Calculated properties

MnWO4 (P2/c)
functional: r2SCAN+rVV10
enthalpy of formation: -2.34 eV per atom
experimental value: formation enthalpy -315.52 kcal/mol (298 K, derived using literature thermochemical data, hydrogen reduction equilibrium)

ordered Hf$_{0.5}$Zr$_{0.5}$N (P-6m2, hexagonal)
functional: WC
enthalpy of formation: -1.90 eV per atom

Y$_2$BiAs (R-3m, rhombohedral)
functional: r²SCAN
enthalpy of formation: -1.44 eV per atom

Cs$_4$Pb$_4$Sn$_5$ (I4, tetragonal), no spin
functional: PBE
enthalpy of formation: -0.23 eV per atom